tetragonal Sr2HgSn (P4/mmm, #123), P4/mmm-ordered, unlike-pair fraction 33%; PET-OMAD-S (machine-learned potential); energy relative to the ordered Fm-3m structure: 58.93 meV atom⁻¹
tetragonal TiNiCo6 (P4/mmm, #123), P4/mmm-ordered, unlike-pair fraction 67%; WC (remark: doubtful: it includes the strain energy of another functional's geometry); energy relative to the ordered Fm-3m structure: -14.47 meV atom⁻¹